DFT results

According to r2SCAN+SOC, Mo2CuC [P63/mmc] has a unit cell volume of 102.5 Å³ and a number of formula units Z of 2.
At the DFT-r2SCAN level, BaPt3In2 [P6/mmm] shows a unit cell volume (Z = 1) of 130.3 Å³.